{"compound": "Sr2Cu2Cl7", "space_group": "C2/m, No. 12", "method": "r2SCAN+rVV10 shifted to the HSE06 gap", "long-wavelength refractive index": 2.05, "ε_∞": 4.21, "real refractive index (589 nm)": 1.20, "birefringence in the long-wavelength limit": 0.791, "589 nm birefringence": 1.748, "energy at which direct absorption first reaches 1 per micrometre [eV]": 1.13}
{"compound": "rock-salt calcium selenide", "space_group": "Fm-3m, No. 225", "system": "at a temperature of 300 K", "method": "r2SCAN+rVV10", "cubic anharmonicity of the forces at classical thermal amplitudes as a percentage of the harmonic term": 17, "4ph percentage of the scattering rate of heat-carrying modes": 13, "percentage contribution of tunneling to thermal conductivity": 0.00}